Bi1 Ca4 O13 P3 [P21/m, no. 11]
functional: DFT (r2SCAN)
shortest P–O bond length: 1.53 Å
shortest Bi–O bond length: 2.06 Å
shortest Ca–O bond length: 2.27 Å

LaMg3Zn3 [P63/m]
functional: DFT (r2SCAN)
spectral width of the hyperbolic regime: 0.00 eV
mean imaginary dielectric constant ε₂ due to interband transitions at wavelengths of 800 to 2500 nm: 55

ZnCo(PO4)(OH) [P-1]
functional: r2SCAN+U
shear elastic modulus: 31.1 GPa
Young's modulus E: 79.3 GPa
Poisson's ratio σ: 0.27
density: 3.70 g/cc
K: 53.9 GPa
universal anisotropy index (5G_V/GR + KV/KR − 6): 1.0

Cd3 Ga4 Sr2 Zn1 [P-4m2, no. 115]
functional: DFT (r2SCAN)
softest optical mode frequency at q = 0 (negative if unstable): 25.55 cm⁻¹

Cs1 F6 Sc1 Tl2 [P21/c, no. 14]
functional: DFT (r2SCAN)
ΔEf: -3.1 eV/atom

Ba8 Sr1 [Cmcm, no. 63]
functional: DFT (r2SCAN)
second-order elastic constant C11: 18.8 GPa
second-order elastic constant C12: 8.6 GPa
second-order elastic constant C13: 2.0 GPa
second-order elastic constant C22: 18.8 GPa
second-order elastic constant C23: 1.9 GPa
second-order elastic constant C33: 18.5 GPa

Se9 Ti2 [P-1, no. 2]
functional: r2SCAN+rVV10
effective hole mass along a direction 21° from the a axis: 1.0 m_e
hole effective mass at 21° from [111]: 2.3 m_e
hole effective mass at 20° from [01−1]: 6.2 m_e

Cl5 Fe1 Na1 [C2/c, no. 15]
functional: r2SCAN+U+rVV10
energy separation to the next valence band of the same spin: 0.00 eV

As3 Ge1 La2 Ni4 [P-4m2, no. 115]
functional: DFT (r2SCAN)
reflectivity at 450 nm: 42 %
reflectivity at 550 nm: 44 %
reflectivity at 633 nm: 46 %
reflectivity at 650 nm: 47 %

C1 Ga2 V6 [P4/mmm, no. 123]
functional: PET-OMat-S (machine-learned potential)
bulk modulus K: 176 GPa

NaCuZrS3 [Cmcm]
functional: DFT (r2SCAN)
density: 3.89 g/cc
decomposition energy (negative if stable): -17 meV atom⁻¹
cohesion energy: 4.66 eV/atom

Ag6 Al2 In1 [C2/c, no. 15]
functional: DFT (r2SCAN)
Al quadrupolar coupling magnitude: 1.69 MHz
Al NQR frequency ν_NQR (highest line): 0.476 MHz

Al1 B2 [P6/mmm, no. 191], Ir_Al center, 1 in 24
functional: r2SCAN+SOC
electronic DOS in a window of about ±0.4 eV centered on the Fermi energy: 0.133 states/eV per atom

C4H3BrN2 [P21/c, no. 14]
functional: r2SCAN+rVV10
CBM effective mass: 4.40 m_e

Al2 S8 Zn5 [I-4m2, no. 119]
functional: DFT-PBEsol
θD^el: 368.2 K

C1 Cs2 O3 [P21/c, no. 14]
functional: DFT (r2SCAN)
highest lattice vibrational frequency: 1464 cm⁻¹
highest LO phonon frequency at Γ: 1464 cm⁻¹
average phonon frequency ⟨ω⟩: 401 cm⁻¹
Debye temp. (from avg. phonon frequency): 769 K
width of the largest phonon bandgap: 469 cm⁻¹
ZPE: 74.6 meV atom⁻¹

Bi6 Ni1 Pt1 [C2/m, no. 12]
functional: r2SCAN+rVV10
computed band gap including spin-orbit coupling: 0.00 eV

CrRh2Zn [P4/mmm]
functional: DFT (r2SCAN)
shortest Cr–Rh bond length: 2.59 Å
shortest Rh–Zn bond length: 2.60 Å

Au(111)/CuAlO2(01−12) interface
functional: r2SCAN+rVV10
remark: this method failed a lab check: a work of adhesion's change between two substrates
work of separation: 0.90 J/m^2
min(W_sep, 2γ_metal): 0.90 J/m^2
equilibrium contact angle: 105 degrees

LaMgSn [P4/nmm]
functional: DFT (r2SCAN)
volume-normalised absorption cross-section of a small spherical particle in water over 400–700 nm: 11 μm²/μm³
volume-normalised absorption cross-section of a small spherical particle in water over 700–1350 nm: 3.7 μm²/μm³

Ge3 Si1 Te4 [Pmn21, no. 31]
functional: r2SCAN+rVV10 shifted to the HSE06 gap
refractive index along the a axis at 589 nm: 2.47
refractive index along the b axis at 589 nm: 3.22
c-axis refractive index at 589 nm: 6.45

SrMo3(BO3)4 [P1]
functional: r2SCAN+U
energy separation to the next valence band of the same spin: 0.04 eV

Au1 In1 La1 Zn2 [I-4m2, no. 119]
functional: DFT (r2SCAN)
shear elastic modulus: 27.7 GPa
Young's modulus E: 74.7 GPa
Poisson's ratio σ: 0.35
density: 9.02 g/cc
K: 81.7 GPa
universal anisotropy index (5G_V/GR + KV/KR − 6): 0.93

Ge2 Mg4 Pt1 Ru1 [P-6m2, no. 187]
functional: DFT (r2SCAN)
electric field gradient (EFG) Vzz at ruthenium nuclei: -8.30 ×10²¹ V/m²
ηQ(Ru): 0.00
Ru quadrupolar coupling magnitude: 92.3 MHz
Ru NQR frequency ν_NQR (highest line): 27.7 MHz